compound	symmetry	method	result
ZrV(PO$_4$)$_2$	C2/m, monoclinic	r2SCAN+U	energy above the hull (EAH) 44 meV atom⁻¹; theoretical density 3.86 g cm⁻³
SrCa$_2$RhO$_6$	P2$_1$/c, monoclinic	r²SCAN	energy above the hull (EAH) 89 meV atom⁻¹; crystal binding energy relative to isolated atoms 5.01 eV per atom; theoretical density 4.50 g cm⁻³
RuRb2F6	P-3m1	r²SCAN	energy above the hull (EAH) 0.0 meV atom⁻¹; crystal binding energy relative to isolated atoms 4.06 eV per atom; theoretical density 4.40 g cm⁻³
NaSeF5	Pnma	r²SCAN	energy above the hull (EAH) 0.0 meV atom⁻¹; crystal binding energy relative to isolated atoms 3.32 eV per atom; theoretical density 3.20 g cm⁻³
KSr2SbCl8	P2/m	r2SCAN+rVV10	energy above the hull (EAH) 89 meV atom⁻¹; crystal binding energy relative to isolated atoms 3.65 eV per atom; theoretical density 2.75 g cm⁻³; formation energy with SOC -2.136 eV per atom
SnSi$_2$O$_6$	C2/c, monoclinic	r²SCAN	energy above the hull (EAH) 52 meV atom⁻¹; crystal binding energy relative to isolated atoms 5.88 eV per atom; theoretical density 4.12 g cm⁻³; formation energy with SOC -2.583 eV per atom
Ba$_6$P$_2$NF$_3$	C2/m, monoclinic	r2SCAN+rVV10	energy above the hull (EAH) 88 meV atom⁻¹; crystal binding energy relative to isolated atoms 4.50 eV per atom; theoretical density 4.77 g cm⁻³
Rb$_2$LiGaF$_6$	R-3m, rhombohedral	r²SCAN	energy above the hull (EAH) 0.0 meV atom⁻¹; crystal binding energy relative to isolated atoms 4.22 eV per atom; theoretical density 4.30 g cm⁻³
Cs$_4$PdP$_2$Se$_8$	P2$_1$/c, monoclinic	r2SCAN+rVV10	energy above the hull (EAH) 0.0 meV atom⁻¹; crystal binding energy relative to isolated atoms 3.31 eV per atom; theoretical density 4.44 g cm⁻³
Rb$_4$Ce$_3$BiS$_8$	R-3m, rhombohedral	r2SCAN+rVV10	energy above the hull (EAH) 0.0 meV atom⁻¹; crystal binding energy relative to isolated atoms 4.55 eV per atom; theoretical density 4.35 g cm⁻³; formation energy with SOC -1.807 eV per atom
YbAl$_2$Se$_4$	Cccm, orthorhombic	r²SCAN	energy above the hull (EAH) 5 meV atom⁻¹; crystal binding energy relative to isolated atoms 4.12 eV per atom; theoretical density 5.14 g cm⁻³; formation energy with SOC -1.341 eV per atom
BaSrGdNbO$_6$	P-1, triclinic	r²SCAN	energy above the hull (EAH) 13 meV atom⁻¹; crystal binding energy relative to isolated atoms 6.46 eV per atom; theoretical density 6.37 g cm⁻³